{"formula": "rhombohedral Ca2LaRh9", "sg": "R-3m", "xc": "DFT-r2SCAN", "absolute value of the nuclear quadrupole coupling constant of lanthanum [MHz]": 37.5, "highest ν_NQR(La) [MHz]": 8.03}
{"formula": "tetragonal Ba3CdN2O", "sg": "P4/mmm", "xc": "DFT-HSE06", "remark": "doubtful", "reciprocal of the direction-averaged inverse hole effective mass [m_0]": 0.621}
{"formula": "orthorhombic Sc5Ta", "sg": "Amm2", "xc": "DFT-r2SCAN", "compression modulus [GPa]": 71}
{"formula": "Sr2LaYSe4", "sg": "P2/m", "xc": "r²SCAN+rVV10", "G-modulus [GPa]": 37.1, "Young's modulus [GPa]": 93.0, "Poisson coefficient": 0.25, "ρ [g/cm^3]": 5.38, "B [GPa]": 62.4, "elastic anisotropy index Aᵁ": 1.6}